Simulation summary

At the HSE06 level, V2O5 (Cmcm) shows an electronic permittivity of 3.93, a refractive index of 1.98, a birefringence of 0.468, a reflectance below the gap of 0.109 and an electronic polarisability of 11.5 Å³ per formula unit. In experiments on V2O5 (Pmmn), the electronic permittivity is 4 and the refractive index is 2.42.